monoclinic Nb1 Se4 Te2 Ti2 in C2/m, monoclinic / MS-PBEl (remark: doubtful: it includes the strain energy of another functional's geometry) / energy of mixing from NbTi2Te6 and NbTi2Se6 in the C2/m structure: 4.024 meV/atom